r2SCAN predicts that orthorhombic yttrium orthoaluminate (#26) has an electron density of states mass of 1.4 m_e, an effective density of conduction states at 300 K of 4e+19 per cm³, a distance to the next conduction band of 0.34 eV, a hole mass of 1.6 m_e, a hole density of states mass of 3.9 m_e and an effective density of valence states at 300 K of 2e+20 per cm³.
r2SCAN+rVV10 gives monoclinic ZnSiO3(110)/cubic RuSi(100) a work of separation of 1.34 J/m², a shortest distance across of 1.75 Å and an interface dipole of 0.56 eV.
r2SCAN predicts that orthorhombic Ag5AuIn2 (#55) has a unscreened plasma energy of free electrons of 7.65 eV, a least unscreened plasma energy over polarisations of 7.50 eV, a plasmonic quality −ε1/ε2 at 633 nm of 2.2, a sunlight absorbed by an opaque piece of 17 %, a daylight through a 10 nm film of 33 % and a width of hyperbolic range of 0.00 eV.
r2SCAN predicts that the Mössbauer hyperfine parameters of 193Ir in tetragonal La2Ir3AuGa4 (#115) has a mean isomer shift against Ir metal of 0.64 mm/s.